Q: What does PBEsol give for MgAg$_2$SiS$_4$ [#121]?
A: The volume of the unit cell (16 atoms) is 337.7 Å³.

Task: estimate the LDA result for CaCu2Ge2 [I4/mmm].
Answer: volume of the unit cell 164.0 Å³ and number of formula units Z 2

Q: What does PBEsol give for strontium thioaluminate (SrAl$_2$S$_4$) [#97]?
A: The volume of the unit cell is 318.9 Å³, the number of formula units Z is 2 and the volume per atom is 22.78 Å³.

Q: What does MACE-MPA-0 (machine-learned potential) give for LuCuO$_3$ [#62]?
A: The volume of the unit cell is 221.0 Å³ and the number of formula units Z is 4.

Q: What does PET-OMat-S (machine-learned potential) give for Fe$_6$GaGe [#38]?
A: The volume of the unit cell is 193.1 Å³ and the number of formula units Z is 2.

Task: estimate the r2SCAN+rVV10 result for NaNbO3 [R3c].
Answer: volume of the unit cell (hexagonal axes, Z = 6) 355.2 Å³

Task: estimate the PBEsol result for AcLaTl2Se3S [Pm].
Answer: volume of the unit cell (Z = 1) 249.8 Å³

Task: estimate the BEEF-vdW result for trigonal NiCu3ScLa [P3m1].
Answer: volume of the unit cell (6 atoms) 110.1 Å³

Q: What does PET-MAD-S 1.6 (machine-learned potential) give for Hf2N2S [P-3m1]?
A: The volume of the unit cell (5 atoms) is 70.91 Å³.

Task: estimate the PBE result for rock-salt ScN [Fm-3m].
Answer: volume of the unit cell 92.22 Å³ and number of atoms in the cell 8

Q: What does HSE06 give for 10H-carborundum [#156]?
A: The volume of the unit cell (20 atoms) is 205.2 Å³ and the volume per atom is 10.26 Å³.

Task: estimate the r2SCAN result for Pm$_3$AgO$_6$ [#2].
Answer: volume of the unit cell 147.0 Å³ and number of formula units Z 1